Computed values

| formula | symmetry | system | method | result |
|---|---|---|---|---|
| Cs$_2$PtH$_4$ | #136 | - | r²SCAN | electron effective mass for density of states calculations 4.2 mₑ; effective conduction band density of states (300 K) 2.2e+20 cm^-3; energy separation to the next conduction band 0.00 eV; m$_h$* 17 mₑ; density of states effective mass of holes 14 mₑ; valence-band effective DOS at 300 K 1.3e+21 cm^-3 |
| Zr$_2$RuPdBi$_2$ | #122 | evaluated at temperature T = 600 K | r²SCAN | κ$_{ph}$ ∥ a 4.1 W/m·K; b-axis lattice thermal conductivity 4.1 W/m·K; κ$_{lat}$ (c axis) 4.1 W/m·K |
| Ga$_2$TeSe$_2$ | #1 | - | r²SCAN | computed minimum vertical band gap 1.569 eV |
| Zr2Ti2Pd3PtSi4 | Fmm2 | - | PET-OMat-S (machine-learned potential) | bulk elastic modulus 139 GPa |